Computed values

crystal  symmetry  case  method  remark  result  lab value
Ba2Co3Rh3Pb4  P6/mmm  2 + 2 superlattice  PBEsol  -  density 10.64 g/cm³; mean distance to the nearest neighbour 2.773 Å; lattice constant a 5.924 Å; lattice constant c 16.32 Å; mean distance from Rh to its 8 nearest neighbours 2.842 Å; mean distance from Co to its 8 nearest neighbours 2.782 Å  -
titanium(II) fluoride (TiF2)  R3m, #160  -  HSE06+D3  -  density 4.134 g/cm³; mean distance to the nearest neighbour 2.067 Å; lattice constant a 2.815 Å; lattice constant c 15.07 Å; mean distance from the F site to its 3 nearest neighbours 2.067 Å  TiF2 (phase not stated): density 3.79 g/cm³ (powder, 298 K)
Sc2Si5Sb3  C2/m, #12  -  r2SCAN+rVV10  -  density 4.18 g/cm³; energy above competing phases 69 meV/atom; cohesive energy 4.47 eV/atom; states at Fermi level 0.12 per eV per atom  -
amorphous Sb59Te30S11  -  -  r2SCAN+rVV10  a learned potential made the glass  density 5.776 g/cm³; Young's modulus 25.565 GPa; mean coordination 2.766; mean bond length 2.840 Å; formation energy 0.016 eV/atom  -
Si–Na–O glass (31.2 at.% Si, 4.3 at.% Na and 64.5 at.% O)  -  -  r2SCAN+rVV10  a learned potential made the glass  density 2.283 g/cm³; Young's modulus 66.791 GPa; mean coordination of the cations 4.184; mean bond length 1.763 Å; formation energy -2.914 eV/atom  -
Nb3CuN  Pm-3m, #221  -  r²SCAN  -  density 8.015 g/cm³; mean distance to the nearest neighbour 2.271 Å; lattice constant a 4.195 Å; mean distance from the Cu site to its 12 nearest neighbours 2.966 Å  -
Zr2Al2O7 glass  -  -  r2SCAN+rVV10  a learned potential made the glass  density 4.53 g/cm³  -
Rb3MnO3  P2_1/c, #14  -  r²SCAN  -  density 4.22 g/cm³; energy above competing phases -16 meV/atom; cohesive energy 3.66 eV/atom  -
Al–Si–Hf–O glass (19 at.% Al, 10.2 at.% Si, 7.3 at.% Hf and 63.5 at.% O)  -  -  r2SCAN+rVV10  a learned potential made the glass  density 4.219 g/cm³; Young's modulus 109.940 GPa; mean coordination of the cations 4.671; mean bond length 1.837 Å; formation energy -3.220 eV/atom  -
Zr3Te  I-4, #82  -  r²SCAN  -  density 7.25 g/cm³; energy above competing phases -20 meV/atom; cohesive energy 5.40 eV/atom; states at Fermi level 0.70 per eV per atom  -
DyCuGa3  I-4m2, #119  -  r²SCAN  -  density 8.32 g/cm³; energy above competing phases 12 meV/atom; states at Fermi level 0.19 per eV per atom  -
Hf–La–Al–O–N glass (19.4 at.% Hf, 13.2 at.% La, 6.2 at.% Al, 48.4 at.% O and 12.9 at.% N)  -  -  r2SCAN+rVV10  a learned potential made the glass  density 7.54 g/cm³  -